DFT results

When trigonal Si3N4 (10-10) covered by rhombohedral Bi2Te3 (0001) is calculated with r²SCAN+rVV10, the work of separation per unit area is 0.76 J/m², the shortest distance across the interface is 2.16 Å and the interface dipole (ID) is -0.12 eV.
When Ca2CuSn2 in C2/m is calculated with r2SCAN, the average Bader charge of Ca is 1.37 e, the average Bader charge of Cu is -0.55 e and the average Bader charge of Sn is -1.09 e.
We ran r²SCAN+rVV10 on a-Al0.78La0.12Sr0.1O1.45 (remark: a learned potential made the glass) and found that its mass density (ρ) is 3.79 g cm⁻³.
When BaNpO6Tm in P-31c is calculated with r2SCAN, the heat of formation is -3.22 eV atom⁻¹.
We ran r2SCAN on NaO6ScSi2 pyroxene (temperature: 600 K) and found that its phonon thermal conductivity (κph) is 2.9 W m⁻¹ K⁻¹, its monoisotopic lattice thermal conductivity is 2.9 W m⁻¹ K⁻¹, its phonon thermal conductivity κph in grains of size 100 nm is 2.6 W m⁻¹ K⁻¹, its phonon thermal diffusivity Dph is 0.90 mm²/s, its heat capacity at constant volume (Cv) is 3.19 MJ/(m³ K) and its heat-capacity-weighted anharmonic phonon linewidth as a percentage of frequency is 4.4.
We ran r²SCAN + spin-orbit coupling on CaIrMnSi2 in I-4m2 and found that its Mn orbital moment for magnetization along the c axis is 0.058 Bohr magnetons and its μ_orb of Mn (spins ∥ a) is 0.057 Bohr magnetons.
We ran r²SCAN with HSE06 band edges on a Pd3Mo/amorphous ZrO2 gate stack (remark: a learned potential made the glass; doubtful) and found that its hole barrier height is 3.301 eV.
When Ge3La2PRu4 in P4mm is calculated with r2SCAN, the L* (CIELAB colour) is 73, the CIELAB a* (+ red, − green) is -2, the yellowness (b*) is 5 and the C*ab is 6.
When Y2ScGaO6 in R-3 is calculated with r2SCAN, the effective mass of electrons is 1.00 m0.
When C9H12O8Zn in P-1 is calculated with r²SCAN+rVV10, the heat of formation is -0.69 eV atom⁻¹.
We ran r²SCAN+rVV10 with HSE06 band edges on the cubic TiIr3 (110)/cubic GaSb (110) contact, fit 2 (remark: this method failed a lab check: a barrier's change between two metals on one substrate) and found that its electron barrier height is 0.553 eV and its hole barrier height is 0.0614 eV.
We ran r²SCAN+U on Br7Pu2Rb2 in Cmmm and found that its Pu 6d PDOS at EF (states/eV/Pu atom) is 0.039, its Pu 5f PDOS at EF (states/eV/Pu atom) is 4.23 and its Br 4p PDOS at EF (states/eV/Br atom) is 0.031.